Simulation summary

HfSiO4 (I41/amd), B on Si's site next to Ti on Hf's site | PBE0 | (0/-1) CTL above the VBM: 1.56 eV | (-1/-2) CTL above the VBM: 4.72 eV | (-2/-3) CTL above the VBM: 6.88 eV
HoAl3(BO3)4 (R32), Si on B's site, site 9e at 0.44 0 0.5 | DFT-HSE06 (remark: 4f levels left out) | (+1/-1) CTL above the VBM: 5.37 eV | (+1/-1) CTL below the CBM: 2.16 eV
Zn2Ge2As3P (C2, No. 5), Sb on the Ge site | r2SCAN with HSE06 band edges | (+1/0) CTL above the VBM: 1.13 eV | (+1/0) CTL below the CBM: 0.22 eV
La2Si2O7 (P1, No. 1), vacant O site, 1a site at (0.64, 0.04, 0.01) | DD-RSH-CAM | (+2/0) CTL above the VBM: 4.97 eV | (+2/0) CTL below the CBM: 2.90 eV | (0/-1) CTL above the VBM: 7.02 eV | (0/-1) CTL below the CBM: 0.85 eV
monoclinic ZrO2 (P2_1/c, No. 14), Y on the Zr site paired with La on the Zr site | DFT-HSE06 | (0/-2) CTL above the VBM: 1.09 eV | (0/-2) CTL below the CBM: 4.12 eV
AgAsTeO6 (P-31c), Fe on Te's site | r2SCAN with HSE06 band edges (remark: further charges may be stable) | (0/-1) CTL above the VBM: 0.09 eV | (0/-1) CTL below the CBM: 2.02 eV
Mg2Ti3O8 (P63mc), interstitial H | DFT-HSE06 (remark: further charges may be stable) | (+1/0) CTL above the VBM: 3.91 eV | (+1/0) CTL below the CBM: 0.48 eV
In4Sn3O12 (P1, No. 1), vacant O site, 1a site at (0.57, 0.1, 0.46) | DD-RSH-CAM (remark: further charges may be stable) | (+2/+1) CTL above the VBM: 3.72 eV | (+2/+1) CTL below the CBM: 0.04 eV | (+1/0) CTL above the VBM: 3.76 eV | (+1/0) CTL below the CBM: 0.00 eV
CuCdGaS3 (Cm, No. 8), vacant Cu site | r2SCAN with HSE06 band edges (remark: further charges may be stable) | (0/-1) CTL above the VBM: 0.19 eV | (0/-1) CTL below the CBM: 1.23 eV
SrPTe3 (P2_1/c, No. 14), N on the P site | r2SCAN+rVV10 with HSE06 band edges | (+2/+1) CTL above the VBM: 0.17 eV | (+2/+1) CTL below the CBM: 1.68 eV | (+1/0) CTL above the VBM: 0.38 eV | (+1/0) CTL below the CBM: 1.47 eV | (0/-1) CTL above the VBM: 1.32 eV | (0/-1) CTL below the CBM: 0.53 eV
MgZn2Te3 (Cc, No. 9), N on the Te site, 4a site at (0.37, 0.41, 0.11) | DFT-HSE06 | (0/-1) CTL above the VBM: 0.08 eV | (0/-1) CTL below the CBM: 2.51 eV
BaNiO2 (Cmcm, No. 63), H at an interstitial site | DFT-HSE06 (remark: further charges may be stable) | (+1/-1) CTL above the VBM: 1.37 eV | (+1/-1) CTL below the CBM: 1.31 eV
petedunnite (CaZnSi2O6), vacant Zn site | DFT-HSE06 (remark: further charges may be stable) | (0/-2) CTL above the VBM: 1.47 eV | (0/-2) CTL below the CBM: 4.70 eV
SrYF5 (C2/c, No. 15), Mn on the Y site | DD-RSH-CAM | (+4/+2) CTL above the VBM: 2.66 eV | (+4/+2) CTL below the CBM: 10.52 eV | (+2/+1) CTL above the VBM: 3.30 eV | (+2/+1) CTL below the CBM: 9.88 eV | (+1/0) CTL above the VBM: 3.71 eV | (+1/0) CTL below the CBM: 9.47 eV
YBiSe3 (P2_1/m, No. 11), vacant Bi site | DFT-HSE06 (remark: further charges may be stable) | (+1/-1) CTL above the VBM: 0.74 eV | (+1/-1) CTL below the CBM: 1.18 eV | (-1/-3) CTL above the VBM: 1.01 eV | (-1/-3) CTL below the CBM: 0.91 eV
SrGa2As2 (P2/m, No. 10), Se on the As site, 2n site at (0.26, 0.5, 0.53) | DFT-HSE06 | (+1/0) CTL above the VBM: 0.83 eV | (+1/0) CTL below the CBM: 0.00 eV
1T-ZrSe2, Nb on the Zr site | r2SCAN+rVV10 with HSE06 band edges | (+1/0) CTL above the VBM: 0.50 eV | (+1/0) CTL below the CBM: 0.46 eV | (0/-1) CTL above the VBM: 0.77 eV | (0/-1) CTL below the CBM: 0.19 eV
RhAs2 (P21/c), Se on As's site, site 4e at 0.34 0.63 0.13 | DFT-HSE06 (remark: further charges may be stable) | (+1/0) CTL above the VBM: 0.71 eV | (+1/0) CTL below the CBM: 0.01 eV
anti-Ruddlesden-Popper Ca4Sb2O (I4/mmm), N on O's site | DFT-HSE06 | (0/-1) CTL above the VBM: 0.01 eV | (0/-1) CTL below the CBM: 1.53 eV
Ba2MgBi2 (Cmc2_1, No. 36), vacant Bi site, 4a site at (0, 0.44, 0.79) | r2SCAN+rVV10 with HSE06 band edges | (+2/+1) CTL above the VBM: 0.42 eV | (+2/+1) CTL below the CBM: 0.54 eV | (+1/0) CTL above the VBM: 0.90 eV | (+1/0) CTL below the CBM: 0.05 eV
β-Si3N4 (P63/m), C on Si's site next to a vacancy of Si | DFT-HSE06 (remark: C_Si–v_Si(+2) can rearrange into a lower defect; the host may rearrange around C_Si–v_Si(+2); C_Si–v_Si(+1) can rearrange into a lower defect; the host may rearrange around C_Si–v_Si(+1); C_Si–v_Si can rearrange into a lower defect) | (+2/+1) CTL above the VBM: 0.12 eV | (+2/+1) CTL below the CBM: 5.65 eV
Cu2Al2TeSe3 (C2, No. 5), Mg on the Al site | r2SCAN with HSE06 band edges | (0/-1) CTL above the VBM: 0.08 eV | (0/-1) CTL below the CBM: 2.01 eV
rock-salt CaSe (Fm-3m, No. 225), Li at an interstitial site | DFT-HSE06 | (+1/0) CTL above the VBM: 2.92 eV | (+1/0) CTL below the CBM: 0.05 eV
MgIn2SnAs4 (I-42m, No. 121), In-on-Mg antisite defect | r2SCAN+rVV10 with HSE06 band edges | (+1/0) CTL above the VBM: 0.91 eV | (+1/0) CTL below the CBM: 0.01 eV
ZrGeO4 (I4_1/a, No. 88), vacant Zr site | DFT-HSE06 (remark: further charges may be stable) | (0/-4) CTL above the VBM: 1.94 eV | (0/-4) CTL below the CBM: 3.84 eV
BeCdGe2P4 (I-4), Be on Ge's site, site 2b at 0 0 0.5 | r2SCAN with HSE06 band edges (remark: further charges may be stable) | (-1/-2) CTL above the VBM: 0.43 eV | (-1/-2) CTL below the CBM: 1.28 eV
Hf7ZrO16 (P-1, No. 2), interstitial Zr | r2SCAN with HSE06 band edges (remark: further charges may be stable) | (+1/0) CTL above the VBM: 4.38 eV | (+1/0) CTL below the CBM: 1.21 eV
ZnTe, P on the Te site | DD-RSH-CAM | (0/-1) CTL above the VBM: 0.07 eV | (0/-1) CTL below the CBM: 2.73 eV; vs experiment: ZnTe (F-43m): defect level above the valence band 63.5 meV (for P, acceptor)
Ba2CaAl2P4 (C2/m, No. 12), H at an interstitial site | r2SCAN+rVV10 with HSE06 band edges | (+1/-1) CTL above the VBM: 0.84 eV | (+1/-1) CTL below the CBM: 0.17 eV
GeSi7 (P-43m), Al on Ge's site | DD-RSH-CAM | (0/-1) CTL above the VBM: 0.05 eV | (0/-1) CTL below the CBM: 0.89 eV
Hf3O3N2 (Cm), N vacancy, site 2a at 0.82 0 0.06 | DFT-HSE06 (remark: further charges may be stable) | (0/-1) CTL above the VBM: 4.27 eV | (0/-1) CTL below the CBM: 0.27 eV
Sr2BN2F (Pnma), C on N's site, site 4c at 0.15 0.25 0.93 | DD-RSH-CAM | (+1/0) CTL above the VBM: 1.40 eV | (+1/0) CTL below the CBM: 3.61 eV | (0/-1) CTL above the VBM: 2.53 eV | (0/-1) CTL below the CBM: 2.48 eV